r²SCAN gives Pd2Te3(11-20) surface (R-3, No. 148) (t_film = 10.6 Å) a γ_surf of 0.38 J/m².
r²SCAN predicts that Y2Fe3Ir (P6_3/mmc, No. 194) has a lightness in the CIE L*a*b* color space of 77, a CIE a* of 4, a b* coordinate in CIELAB colour space of 0.00 and a chroma C* of 4.
r²SCAN+rVV10 gives HgCd3Te4 (P-43m) a mean α_L (1000 K) of 4.5 ppm/°C and a mean α_L (1300 K) of 4.5 ppm/°C.
r²SCAN gives YIr deposited on 6H-SiC (0001) an energy per unit interface area of 1.26 J/m².
PET-OMAD-S (machine-learned potential) gives chalcopyrite AgAlSe2 an elastic constant C44 of 11.46 GPa, a VRH Poisson's ratio of 0.397, a longitudinal acoustic velocity (polycrystalline average) of 3.897 km/s, a polycrystalline transverse sound velocity of 1.612 km/s and a Θ_D (elastic) of 188.0 K.
r²SCAN predicts that LaMnSbO (P4/nmm) (at 300 K) has a 100 × F_cubic/F_harmonic at classical thermal displacements of 17, a percent 4-phonon contribution to τ⁻¹ of heat-carrying phonons of 7 and a percentage of lattice thermal conductivity from wave-like tunnelling of 1.
r²SCAN+rVV10 gives K3Ag3Bi2 (R-3m) a calculated minimum direct band gap with spin-orbit coupling of 0.90 eV.
r²SCAN+rVV10 with HSE06 band edges predicts that Cr on Li's site in LiCaYBr6 (P-31c) has a (+/2+) CTL above the VBM of 1.45 eV, a (+/2+) CTL below the CBM of 3.76 eV, a (0/+) CTL above the VBM of 3.16 eV and a (0/+) CTL below the CBM of 2.06 eV.
r²SCAN + SOC gives RbPbVO4 (P21/m) a hole-band spin splitting of 0.00 meV, a valence-band spin-splitting strength α_v of 0.00 eV Å, a conduction-electron spin splitting of 0.00 meV and a spin-splitting coefficient α_CB of 0.00 eV Å.
r²SCAN predicts that the V_P (q = 0) defect in CaAgP (P-62m, No. 189) (Wyckoff position 1a at (0, 0, 0), P-rich limit) has a defect formation energy (no ionic relaxation) of 2.69 eV and a ΔM_net of 0.0 μB.
r²SCAN+D4 predicts that NbS3-I has a bulk modulus B_0 of 43 GPa.
DFT-LDA predicts that In2AlGaTe4 (I-42m, No. 121) has a volume of 28.4 Å3/atom.
r²SCAN predicts that RbCuPdS5 (P2_1/m, No. 11) has an average Bader volume of Rb of 27.6 Å3, an average Bader volume of Cu of 13.2 Å3, an average Bader volume of Pd of 19.9 Å3 and an average Bader volume of S of 23.5 Å3.
r²SCAN gives K3LiP2O7 (C222_1, No. 20) a C11 of 74.3 GPa, a C12 of 33.1 GPa, a C13 of 26.1 GPa, a C22 of 76.7 GPa, a C23 of 19.7 GPa and a C33 of 86.2 GPa.
r²SCAN with HSE06 band edges predicts that a vanadium-on-calcium antisite defect in CaV2O6 (C2/m, No. 12) has a (2+/3+) CTL above the VBM of 1.22 eV, a (2+/3+) CTL below the CBM of 3.29 eV, a (+/2+) CTL above the VBM of 2.08 eV, a (+/2+) CTL below the CBM of 2.43 eV, a (0/+) CTL above the VBM of 3.17 eV and a (0/+) CTL below the CBM of 1.34 eV.
r²SCAN+rVV10 gives K2SrNpTe4 (P2/m) a ΔE_hull of 43 meV/atom, an energy of cohesion of 3.78 eV/atom, a density ρ of 5.06 g/cm³ and a formation enthalpy with spin-orbit coupling of -1.444 eV/atom.
HSE predicts that C19H20INO3 (P1, No. 1) has a calculated lowest direct bandgap of 2.01 eV, a calculated band gap with SOC of 2.01 eV and a calculated minimum direct band gap with spin-orbit coupling of 2.01 eV.
GGA-PBEsol predicts that CsRbH2 (R3m, No. 160) has an electron band mass of 0.43 m₀.
r²SCAN predicts that La6Rh3Pd (P2_1/m, No. 11) has an average Bader volume of La of 26.8 Å3, an average Bader volume of Rh of 32.4 Å3 and an average Bader volume of Pd of 33.8 Å3.
r²SCAN + SOC predicts that La2AuGaTe5 (Cmc2_1, No. 36) has a hole-band spin splitting of 7 meV, a valence-band spin-splitting strength α_v of 0.71 eV Å, a conduction-electron spin splitting of 5 meV and a spin-splitting coefficient α_CB of 0.42 eV Å.
LDA+SOC predicts that PdNiP (P-62m, No. 189) has a D(E) averaged from about 0.2 eV below to about 0.2 eV above E_F of 0.645 states/eV per atom.
r²SCAN gives CaMn2Ga9 (P6/mmm, No. 191) an ε_2 at 3 eV excluding the intraband (Drude) term of 23 and an ε_2 at 5 eV excluding the intraband (Drude) term of 9.4.
r²SCAN predicts that LaInSeTe (R3m, No. 160) has a bulk modulus B_0 of 28 GPa.
r²SCAN gives A-site-ordered perovskite SrCu3Ru4O12 a real part of the dielectric function at 633 nm of 4.3 and an imaginary permittivity ε″ at 633 nm of 6.0.
r²SCAN predicts that W2FeRh9 (P4/mmm, No. 123) has a ρλ along the worst axis of 16.0 ×10⁻¹⁶ Ω m².
r²SCAN+rVV10 predicts that Sr2Sb (I4/mmm) has an electron population outside the atomic regions per formula unit of 0.31.
GGA-PBEsol predicts that WV3C4 (P-6m2, No. 187) (with the lattice vectors of WMo3C4) (remark: doubtful) has an electrical resistivity at 300 K of 83.8 μΩ·cm.
r²SCAN gives LaYO3 (P2_1/m, No. 11) (evaluated at temperature T = 300 K) a phonon thermal conductivity (κ_ph) of 5.9 W/m-K, a lattice thermal conductivity κ_pure of isotopically pure material of 5.9 W/m-K, a polycrystalline lattice thermal conductivity (100 nm grain size) of 3.5 W/m-K, a thermal diffusivity of the lattice of 3.2 mm²/s, a ρc_v of 1.84 MJ/(m³ K) and a heat-capacity-weighted relative anharmonic linewidth (% of phonon frequency) of 2.2.
r²SCAN gives LaZnAlGe2 (P3m1) a bulk modulus B_0 of 73 GPa.
PBEsol+DMFT gives NbPt2 (Immm) a highest long-lived on-site d-electron moment in the paramagnetic (PM) phase of 0.085 μB, a largest unscreened (instantaneous) d-shell local moment of 1.721 μB and a mass enhancement m*/m of 1.061.
r²SCAN predicts that Sc5Rh2 (Ibam, No. 72) has a Rh-site V_zz of 14.6 ×10²¹ V/m² and an asymmetry parameter of the electric field gradient at Rh of 0.11.
r²SCAN gives Sc4N2S3 (C2/m, No. 12) a F_vib(50 K) of 56 meV/atom, a F_vib(100 K) of 55 meV/atom, a F_vib(200 K) of 45 meV/atom, a F_vib(298 K) of 27 meV/atom, a F_vib(600 K) of -66 meV/atom and a F_vib(1000 K) of -247 meV/atom.